When CoPd (space group Pmma) is calculated with r²SCAN, the spectral reflectance R(λ) at 450 nm is 61 %, the spectral reflectance R(λ) at 550 nm is 64 %, the spectral reflectance R(λ) at 633 nm is 67 % and the spectral reflectance R(λ) at 650 nm is 66 %.

When F12 Mn1 P2 (space group P-1) is calculated with r2SCAN+U+rVV10, the average QTAIM charge of Mn is 1.72 e, the average QTAIM charge of P is 3.99 e and the average QTAIM charge of F is -0.81 e.

We ran r²SCAN on a random alloy of NbNixCr1−xP (x = 0.25) (space group Pnma) and found that its ΔH_mix is 12.5 meV/atom, its regular-solution interaction parameter is 0.200 eV per shared site, its total spin moment per atom is 0.38 Bohr magnetons per atom, its density ρ is 7.34 g/cc and its unit-cell volume increase over the Vegard value is -0.4 %.

We ran r2SCAN50 on ordered Hg0.5Zn0.5Se (space group I-42d) and found that its atomic volume is 25.3 A^3/atom.

We ran r²SCAN on natisite-type lithium titanium silicate and found that its band center of the strongest IR absorption is 904 1/cm, its highest infrared intensity among the vibrational modes is 2623 km/mol, its combined IR intensity of all vibrational modes is 7784 km/mol and its maximum polar-mode LO frequency ωLO is 1054 1/cm.

When Al4 Cu2 Rh1 (space group I4/mmm) is calculated with PBEsol, the minimum optical phonon frequency ω_min at the Γ point (imaginary modes negative) is 52.66 1/cm, the basal-plane resistivity due to electron-phonon scattering at 300 K is 13.19 uOhm cm, the 300 K lattice-scattering resistivity along c is 12.40 uOhm cm, the electron-phonon coupling parameter is 0.423 and the electron mean free path λ (300 K) is 9.535 nm.

We ran HISS on orthorhombic ruthenium diboride (+2.25% shear, axes [001] and [100]) and found that its density of states N(E) averaged over approximately EF ± 0.2 eV is 0.103 states/eV per atom, its E(ε) − E(0) is 1.962 meV/atom and its shear stress component is 3.155 GPa.

When N_S in S2 Sc2 Te1 (space group Immm) is calculated with r2SCAN+rVV10 with HSE06 band edges (remark: further charges may be stable), the charge-state transition level (+1/-1) referenced to the VBM is 0.06 eV and the charge-state transition level (+1/-1) under the CBM is 1.47 eV.

We ran r²SCAN on the interface between Ti2Pd and O-terminated diamond(110) and found that its interface energy E_int is -4.81 J/m2.

We ran PET-OMat-S (machine-learned potential) on Hf1 N2 Y1 (space group R-3m) and found that its atomic volume is 12.9 A^3/atom.

We ran r²SCAN on Hf3Al (space group P63/mmc) and found that its Drude plasma energy ħΩ_p is 2.22 eV, its Fermi velocity vF (rms) is 2.71 ×10⁵ m/s, its electrical resistivity times electron MFP is 30.6 ×10⁻¹⁶ Ω m², its plasma frequency along the direction where it is lowest is 1.82 eV, its highest plasma frequency ωp in any direction is 2.85 eV and its ρλ product along the best axis is 19.7 ×10⁻¹⁶ Ω m².

When La4Pt2Zn3Ag3 (space group Fmm2) is calculated with PBEsol, the ΔEf is -0.55 eV atom⁻¹.

We ran r²SCAN on SrZn(OH)4·H2O (space group P-1) and found that its modulus of rigidity (G) is 13.1 GPa, its Young's modulus of elasticity is 35.3 GPa, its negative ratio of transverse to axial strain is 0.35, its density ρ is 3.06 g/cc, its B is 37.0 GPa and its universal anisotropy index A^U is 1.4.

When ordered Hf1.5Zr1.5In (space group Pmmm) is calculated with r²SCAN, the Hf 5d PDOS at EF (states/eV/Hf atom) is 0.80, the Zr 4d PDOS at EF (states/eV/Zr atom) is 0.85, the In 5s PDOS at EF (states/eV/In atom) is 0.016 and the In 5p PDOS at EF (states/eV/In atom) is 0.21.

When K2PuO3 (space group C2/m) is calculated with r²SCAN, the a-axis electron effective mass is 4.9 mₑ.

When LaOF(100) deposited on BaSnO3(100), fit 4 is calculated with r2SCAN+rVV10, the work of separation is 1.38 J/m2, the shortest nearest-neighbour distance across the interface is 2.07 Å and the interface dipole is -1.14 eV.

When KRhS2 (space group R-3m) is calculated with TASK, the hole effective mass (harmonic mean over directions) is 1.609 mₑ.

When Y7PdS5 (space group Cmcm) is calculated with r²SCAN, the Drude plasma energy ħΩ_p is 2.64 eV, the Fermi velocity vF (rms) is 3.67 ×10⁵ m/s, the electrical resistivity times electron MFP is 28.1 ×10⁻¹⁶ Ω m², the plasma frequency along the direction where it is lowest is 1.76 eV, the highest plasma frequency ωp in any direction is 3.39 eV and the ρλ product along the best axis is 17.7 ×10⁻¹⁶ Ω m².

We ran r2SCAN+rVV10 on the (100) surface of Hg1 In4 Te3 (space group Pmn21) (terminated by a half layer of In over 2 Te) and found that its E_vac − EF is 5.01 eV.

When Na3Hg2IrO6 (space group C2/m) is calculated with r²SCAN, the Ir spin moment magnitude (with SOC) is 0.75 Bohr magnetons.

We ran r²SCAN on Cu10 Sc1 Zr1 (space group Pmmm) and found that its Drude plasma energy ħΩ_p is 4.40 eV, its Fermi velocity vF (rms) is 3.62 ×10⁵ m/s, its electrical resistivity times electron MFP is 10.3 ×10⁻¹⁶ Ω m², its plasma frequency along the direction where it is lowest is 3.58 eV, its highest plasma frequency ωp in any direction is 5.55 eV and its ρλ product along the best axis is 6.81 ×10⁻¹⁶ Ω m².

When Al1 In1 N6 Sc4 (space group Cmmm) is calculated with PBEsol, the incompressibility is 209 GPa.

When ordered Hf0.2Ti0.8Zn (space group P4/mmm) is calculated with r²SCAN, the magnetic moment is 0.00 Bohr magnetons per atom.

We ran r²SCAN on the (100) surface of O4 V1 Zn2 (space group C2/m) (10.2 Å thick film) and found that its CBM depth below vacuum is 4.26 eV.